r2SCAN+U gives LaBiNi2O6 [Pmc21] a magnetic moment of 2.0 μB per formula unit.
r2SCAN+rVV10 gives Cs2AgIrF6 [Fm-3m] a magnetic moment of 0.00 μB/formula unit.
r2SCAN+rVV10 predicts that Hg₂InNbF₆ [No. 146] has a total spin moment per formula unit of 0.00 μB.
r2SCAN+U+rVV10 gives FeSb₂C₆O₆F₁₂ [No. 128] a total magnetic moment of 0.00 μB/formula unit.
HSE06 gives BiTiO₃Cl [No. 62] a magnetic moment of 0.00 μB/formula unit.
PBEsol gives Ga₂Ge₂O₇ [No. 227] a magnetic moment of 0.00 μB/formula unit.
r2SCAN gives Zr3N [R-3c] a magnetic moment of 0.00 μB/formula unit.
WC gives wurtzite MnTe (remark: not the ground state) a net moment per formula unit of 4.90 μB.
PBEsol gives Ba₂RuGaO₆ [No. 225] (remark: not the ground state) a magnetic moment of 2.97 μB/formula unit.
r2SCAN predicts that HfCr₃Ge₂ [No. 194] has a net magnetic moment of 2.00 μB per formula unit.
r2SCAN gives NiCN₂ [No. 194] a magnetic moment per formula unit of 0.00 μB.
rev-vdW-DF2 predicts that Mg(OH)Cl [No. 11] has a total magnetic moment per formula unit of 0.00 μB.
HSE06 predicts that Na5TlO3 [P3m1] has a magnetic moment per formula unit of 0.00 μB.
r2SCAN predicts that LuB₃ [No. 51] has a magnetic moment per formula unit of 0.00 μB.
r2SCAN+U gives Ni₂FeO₂(BO₃) [No. 55] a magnetic moment of 3.00 μB per formula unit.
r2SCAN predicts that BaFeGaAl₂ [No. 123] has a magnetic moment of 0.00 μB per formula unit.
PBEsol gives NaMnAs [P4/nmm] a net magnetic moment per f.u. of 0.00 μB.
r2SCAN gives Sc₅N₄H [No. 87] a net moment per formula unit of 0.00 μB.
r2SCAN predicts that ZrTi2O [Cmmm] has a total magnetic moment of 0.00 μB per formula unit.
mBEEF gives CrAl [No. 227] a total magnetic moment of 0.00 μB per formula unit.
LDA predicts that CoPd₅ [No. 189] has a total magnetic moment of 3.86 μB/formula unit.
r2SCAN predicts that AuPb3 [Pm-3m] has a magnetic moment per formula unit of 0.00 μB.
r2SCAN0 gives Cs₂HfF₆ [No. 164] a total spin moment of 0.00 μB per formula unit.
AM05 predicts that Rb₂MnSe₂ [No. 72] (remark: other calculations of this phase find no net moment) has a magnetic moment of 5.0 μB per formula unit.
HSE06 predicts that CoGa₂S₄ [No. 164] (remark: other calculations of this phase find no net moment) has a total spin moment per formula unit of 1.00 μB.
r2SCAN gives BaMn₂Cu₂Sb₃ [No. 99] a total spin moment per formula unit of 0.00 μB.
PBEsol predicts that MnSe [No. 194] (remark: not the ground state) has a net moment per formula unit of 3.83 μB.
r2SCAN predicts that Sc₃O₄ [No. 12] has a total spin moment per formula unit of 0.00 μB.
PBEsol gives Fe₅Co₄Ni [No. 65] (remark: another spin order may be lower) a total spin moment of 21.15 μB per formula unit.
r2SCAN gives V11Co [Immm] a total magnetic moment of 0.64 μB/formula unit.
mBEEF gives Rb₂RuClBr₅ [No. 107] (remark: doubtful: the cell isn't fully relaxed; another spin order may be lower) a net moment of 2.00 μB/formula unit.
r2SCAN predicts that Mn2NiPt5 [Pbam] has a magnetic moment per formula unit of 10.11 μB.